First-principles data

Task: estimate the PET-OMAD, anharmonic (SCPH), at 300 K, on a structure that the potential relaxed and DFT didn't result for Bi<sub>2</sub>PdCa (P4/nmm, #129) (temperature: 300).
Answer: volume at 300 K by SCPH in a learned potential 25.70 Å³ per atom and vibrational entropy at 300 K by SCPH in a learned potential 190.0 J/(mol K)

Task: estimate the PET-MAD, anharmonic (SCPH), at 300 K, on a structure that the potential relaxed and DFT didn't result for Sn<sub>3</sub>BaO<sub>4</sub> (P-62c, #190) (temperature: 300).
Answer: volume at 300 K by SCPH in a learned potential 19.63 Å³ per atom and vibrational entropy at 300 K by SCPH in a learned potential 229.6 J/(mol K)